When YSnF$_{7}$ (space group P2$_{1}$, monoclinic) is calculated with r2SCAN meta-GGA, the main component V$_{zz}$ of the EFG tensor at Y is 4.85 ×10²¹ V/m², the Y quadrupolar asymmetry parameter η$_{Q}$ is 0.66, the main component V$_{zz}$ of the EFG tensor at Sn is -2.44 ×10²¹ V/m² and the Sn quadrupolar asymmetry parameter η$_{Q}$ is 0.81.

When SrRh(PO$_{4}$)$_{2}$ (space group C2/m, monoclinic) is calculated with r2SCAN meta-GGA, the main component V$_{zz}$ of the EFG tensor at P is -2.74 ×10²¹ V/m² and the P quadrupolar asymmetry parameter η$_{Q}$ is 0.43.

We ran r²SCAN+rVV10 on Cs$_{6}$GaAs$_{3}$ (space group P2$_{1}$/m, monoclinic) and found that its main component V$_{zz}$ of the EFG tensor at Ga is 13.8 ×10²¹ V/m², its Ga quadrupolar asymmetry parameter η$_{Q}$ is 0.12, its Ga quadrupolar coupling constant C$_{Q}$ (absolute value) is 57.1 MHz and its frequency of the uppermost Ga NQR line is 28.6 MHz.

When LaRuAsF (space group P4/nmm, tetragonal) is calculated with r2SCAN meta-GGA, the main component V$_{zz}$ of the EFG tensor at La is -2.27 ×10²¹ V/m², the La quadrupolar asymmetry parameter η$_{Q}$ is 0.00, the La quadrupolar coupling constant C$_{Q}$ (absolute value) is 11.3 MHz, the frequency of the uppermost La NQR line is 2.42 MHz, the main component V$_{zz}$ of the EFG tensor at Ru is 1.77 ×10²¹ V/m² and the Ru quadrupolar asymmetry parameter η$_{Q}$ is 0.00.

We ran r2SCAN meta-GGA on KSmP$_{2}$S$_{7}$ (space group P2$_{1}$/c, monoclinic) and found that its main component V$_{zz}$ of the EFG tensor at K is 0.37 ×10²¹ V/m², its K quadrupolar asymmetry parameter η$_{Q}$ is 0.96, its K quadrupolar coupling constant C$_{Q}$ (absolute value) is 0.533 MHz and its frequency of the uppermost K NQR line is 0.305 MHz.

When Sc$_{2}$MgZrN (space group P4/mmm, tetragonal) is calculated with r2SCAN meta-GGA, the main component V$_{zz}$ of the EFG tensor at N is -0.66 ×10²¹ V/m², the N quadrupolar asymmetry parameter η$_{Q}$ is 0.00, the N quadrupolar coupling constant C$_{Q}$ (absolute value) is 0.328 MHz and the frequency of the uppermost N NQR line is 0.246 MHz.

We ran r²SCAN+rVV10 on Cs5AsS4Br2 (space group Amm2) and found that its main component V$_{zz}$ of the EFG tensor at As is -0.62 ×10²¹ V/m², its As quadrupolar asymmetry parameter η$_{Q}$ is 0.93, its As quadrupolar coupling constant C$_{Q}$ (absolute value) is 4.68 MHz, its frequency of the uppermost As NQR line is 2.66 MHz, its main component V$_{zz}$ of the EFG tensor at Br is -3.84 ×10²¹ V/m² and its Br quadrupolar asymmetry parameter η$_{Q}$ is 0.11.

When Pa2O4S (space group R-3m) is calculated with r2SCAN meta-GGA, the main component V$_{zz}$ of the EFG tensor at Pa is 45.9 ×10²¹ V/m², the Pa quadrupolar asymmetry parameter η$_{Q}$ is 0.00, the main component V$_{zz}$ of the EFG tensor at S is 2.05 ×10²¹ V/m², the S quadrupolar asymmetry parameter η$_{Q}$ is 0.00, the S quadrupolar coupling constant C$_{Q}$ (absolute value) is 3.45 MHz and the frequency of the uppermost S NQR line is 1.72 MHz.

When ScPSe$_{4}$ (space group C2/m, monoclinic) is calculated with r²SCAN+rVV10, the main component V$_{zz}$ of the EFG tensor at Sc is -2.76 ×10²¹ V/m², the Sc quadrupolar asymmetry parameter η$_{Q}$ is 0.02, the Sc quadrupolar coupling constant C$_{Q}$ (absolute value) is 14.7 MHz, the frequency of the uppermost Sc NQR line is 3.15 MHz, the main component V$_{zz}$ of the EFG tensor at P is 2.31 ×10²¹ V/m² and the P quadrupolar asymmetry parameter η$_{Q}$ is 0.45.

We ran r2SCAN meta-GGA on Ca$_{3}$Pd$_{2}$Au$_{2}$ (space group C2/m, monoclinic) and found that its main component V$_{zz}$ of the EFG tensor at Pd is 15.2 ×10²¹ V/m², its Pd quadrupolar asymmetry parameter η$_{Q}$ is 0.32, its Pd quadrupolar coupling constant C$_{Q}$ (absolute value) is 242 MHz and its frequency of the uppermost Pd NQR line is 71.2 MHz.

When Ca$_{3}$Ga$_{2}$Sb$_{4}$ (space group C2/c, monoclinic) is calculated with r²SCAN+rVV10, the main component V$_{zz}$ of the EFG tensor at Ga is 2.31 ×10²¹ V/m², the Ga quadrupolar asymmetry parameter η$_{Q}$ is 0.78, the Ga quadrupolar coupling constant C$_{Q}$ (absolute value) is 9.54 MHz and the frequency of the uppermost Ga NQR line is 5.23 MHz.

When TiRh$_{2}$Cd (space group P4/mmm, tetragonal) is calculated with r2SCAN meta-GGA, the main component V$_{zz}$ of the EFG tensor at Cd is 0.04 ×10²¹ V/m².